Simulation summary

1. film of titanium phosphide on zinc oxide (000-1): DFT (r2SCAN) interface energy per unit area -0.96 J/m^2
2. tetragonal Sc5MgPt4 in P4/mmm: DFT (r2SCAN) width of the hyperbolic region 0.00 eV, average interband ε₂ between 800 and 2500 nm 26
3. monoclinic ThTe2I2 in C2/m, 600 K: r²SCAN+rVV10 median velocity of phonons carrying heat along the worst-conducting direction 0.78 km s⁻¹, median τ_ph (heat carriers, lowest-κ direction) 13 ps
4. Y2CuSi3 in Fmmm: DFT (r2SCAN) real part of the dielectric constant at a wavelength of 633 nm 5.2, imaginary part of the dielectric constant at a wavelength of 633 nm 27